Calculations on Lu2CuNiO5 in Pmc2_1, orthorhombic with r2SCAN+U yield an E_form of -2.44 eV atom⁻¹.

With DFT-r2SCAN, we obtain for Ba2Pd12P7 in P-3, trigonal an E_form of -0.65 eV atom⁻¹.

With PET-OMAD-S (machine-learned potential), we obtain for Ti2Ta2SSe7 in P3m1, trigonal (remark: doubtful: it includes the strain energy of another functional's geometry) an E_form of -1.01 eV atom⁻¹.

Calculations on K2BePo2 in Ibam, orthorhombic with r2SCAN+rVV10 yield an E_form of -0.75 eV atom⁻¹.

With r2SCAN+rVV10, we obtain for LiScGeS4 in Pnma, orthorhombic an E_form of -1.31 eV atom⁻¹.

Calculations on Ti6Pd7Al16 in Fm-3m with DFT-r2SCAN yield an E_form of -0.68 eV atom⁻¹.

Calculations on Sr3Pd2P4 in C2/m with DFT-r2SCAN yield an E_form of -1.09 eV atom⁻¹.

With DFT-r2SCAN, we obtain for Ca3SnF2 in Cmcm, orthorhombic an E_form of -2.50 eV atom⁻¹.

With DFT-r2SCAN, we obtain for BaRh3Sn2 in P6/mmm, hexagonal an E_form of -0.59 eV atom⁻¹.

Calculations on MgZnSe2 in R3m, rhombohedral with DFT-HSE06 yield an E_form of -1.13 eV atom⁻¹.

Calculations on MoBr3 in Pmmn with rVV10 yield an E_form of -0.56 eV atom⁻¹. In the lab, MoBr3 (phase not stated) shows a formation enthalpy of -283.7 kJ/mol (298.15 K, equilibrium measurements).

With r2SCAN+D3(BJ), we obtain for C10H10I4N2Pt in C2/m, monoclinic an E_form of -0.18 eV atom⁻¹.

With DFT-r2SCAN, we obtain for Cd6SnSSe6 in R3m, rhombohedral an E_form of -0.63 eV atom⁻¹.

Calculations on Hf3Ni3Sb4 in I-43d, cubic with DFT-r2SCAN yield an E_form of -0.60 eV atom⁻¹.

With optPBE-vdW, we obtain for Sn2Se in P6_3/mmc, hexagonal an E_form of -0.12 eV atom⁻¹.

Calculations on SiSe in Pnma, orthorhombic with optB86b-vdW yield an E_form of -0.12 eV atom⁻¹.

Calculations on NiRu in P4/mmm, tetragonal with DFT-r2SCAN yield an E_form of 0.19 eV atom⁻¹.

With DFT-r2SCAN, we obtain for CoGaAl in I4/mmm an E_form of -0.18 eV atom⁻¹.

Calculations on ZnMn2CrO6 in R3 with DFT-r2SCAN (remark: doubtful: it includes the strain energy of another functional's geometry) yield an E_form of -2.00 eV atom⁻¹.

Calculations on PdIr7Si4 in I-42m, tetragonal with DFT-PBEsol yield an E_form of -0.51 eV atom⁻¹.

Calculations on SrAgBiF6 in P4_2nm, tetragonal with DFT-r2SCAN yield an E_form of -2.74 eV atom⁻¹.

Calculations on K5AuO2Te in P4/mmm, tetragonal with r2SCAN+rVV10 yield an E_form of -1.21 eV atom⁻¹.

Calculations on AuGaS2 in Ibam with HSEsol yield an E_form of -0.54 eV atom⁻¹.

Calculations on C3H8N2O in P21/c with r2SCAN+rVV10 yield an E_form of -0.38 eV atom⁻¹.

With DFT-r2SCAN, we obtain for Pd3Pt3B2 in Cmcm, orthorhombic an E_form of -0.24 eV atom⁻¹.

With PET-MAD-S 1.6 (machine-learned potential), we obtain for TaAs in P-62m, hexagonal an E_form of 0.05 eV atom⁻¹.

Calculations on ScAsTe in Pnma, orthorhombic with r2SCAN+rVV10 yield an E_form of -1.14 eV atom⁻¹.

Calculations on Tl2CeDySe4 in P2/m, monoclinic with r2SCAN+rVV10 yield an E_form of -1.59 eV atom⁻¹.

With DFT-r2SCAN, we obtain for Y2Pd3 in Cmce, orthorhombic an E_form of -0.82 eV atom⁻¹.

Calculations on Sc3Zn9Al2 in Immm, orthorhombic with DFT-r2SCAN yield an E_form of -0.34 eV atom⁻¹.

Calculations on AuCu5 in P-62m, hexagonal with PET-MAD-S 1.6 (machine-learned potential) yield an E_form of 0.00 eV atom⁻¹.

With DFT-PBEsol, we obtain for Bi2CuAgO4 in P-6m2 an E_form of -0.82 eV atom⁻¹.